Simulation summary

Mn(O2)F4 (P-1) by r²SCAN+rVV10 (remark: has imaginary modes) => phonon ω_min (imaginary modes negative) -333 cm-1
SrAu2SiS4 (I222) by r²SCAN+rVV10 (remark: has imaginary modes) => phonon ω_min (imaginary modes negative) -13 cm-1, maximum phonon frequency 522 cm-1, highest zone-center longitudinal optical phonon frequency 519 cm-1
LuAlO3 (R-3c) by r2SCAN meta-GGA (remark: has imaginary modes) => phonon ω_min (imaginary modes negative) -74 cm-1, maximum phonon frequency 793 cm-1, highest zone-center longitudinal optical phonon frequency 793 cm-1
YCd4O(BO3)3 (Cm) by r2SCAN meta-GGA (remark: has imaginary modes) => phonon ω_min (imaginary modes negative) -22 cm-1, maximum phonon frequency 1351 cm-1, highest zone-center longitudinal optical phonon frequency 1351 cm-1